Pb2V2O5(SeO3)2 (#2) by RPBE (remark: it relaxed far from the starting structure) -> unit cell volume (34 atoms) 722.5 Å³